CuMnN2Tl (#115); PBEsol (remark: another spin order may be lower); net magnetic moment: 2.49 μB per formula unit
Fe7GaAl4 (P-3m1); r2SCAN; net magnetic moment: 16.69 μB per formula unit
Cu2InZr2 (#136); r2SCAN (remark: the magnetic order is undecided); net magnetic moment: 0.81 μB per formula unit
AlCdCuS3 (#21); r2SCAN+rVV10; net magnetic moment: 0.00 μB per formula unit